Calculations on Pnnm FeSe2(101) on P-3m1 CaZn2As2(10-11) with r2SCAN+rVV10 yield a work of separation of 0.560 J m-2, a minimum atom–atom distance between film and substrate of 2.55 Å and an interfacial dipole shift of 0.300 eV.
With r2SCAN+rVV10, we obtain for a cubic cobalt aluminate (110)/cubic aluminum arsenide (110) junction a work of separation of 1.69 J m-2, a minimum atom–atom distance between film and substrate of 1.79 Å and an interfacial dipole shift of -0.492 eV.
Calculations on Cmcm BaPd(010) on Fm-3m K2S(111) with r2SCAN+rVV10 (remark: this method failed a lab check: work of separation) yield a work of separation of 0.384 J m-2.
Calculations on a titanium dioxide (101) [I4_1/amd]/cubic beryllium selenide (110) junction with r2SCAN+rVV10 yield a work of separation of 1.23 J m-2, a minimum atom–atom distance between film and substrate of 1.59 Å and an interfacial dipole shift of -0.940 eV.
Calculations on a cubic rubidium selenide (111)/orthorhombic lanthanum ferrite (110) junction with r2SCAN+rVV10 yield a work of separation of 0.75 J m-2, a minimum atom–atom distance between film and substrate of 2.82 Å and an interfacial dipole shift of 0.16 eV.
With r2SCAN+rVV10, we obtain for I4/mmm MoSi2(101) on I-42d CuInS2(101) (remark: this method failed a lab check: work of separation) a work of separation of 1.33 J m-2.
Calculations on a tetragonal Hf3Te2(001)/cubic LaMg3(100) junction with r2SCAN+rVV10 yield a work of separation of 1.18 J m-2, a minimum atom–atom distance between film and substrate of 3.34 Å and a contact potential difference Φ(Hf3Te2) − Φ(LaMg3) of 1.00 eV.
Calculations on a cubic beryllium sulfide (110)/tetragonal hafnium oxide (001) junction with r2SCAN+rVV10 yield a work of separation of 0.85 J m-2, a minimum atom–atom distance between film and substrate of 1.60 Å and an interfacial dipole shift of 0.40 eV.